Computed values

| Compound | Theory | Remark | Allen-Feldman thermal conductivity at 300 K [W/(m K)] | Thermal diffusivity at 300 K [mm²/s] |
|---|---|---|---|---|
| non-crystalline InGeTe (atomic ratio In:Ge:Te = 12:17:71) | r2SCAN+rVV10 | a learned potential made the glass; this method failed its lab check; its conductivities tend to be low | 0.132 | 0.114 |
| non-crystalline Zr27.6La6.9O65.5 | r2SCAN+rVV10 | a learned potential made the glass; this method failed its lab check; its conductivities tend to be low | 0.932 | 0.385 |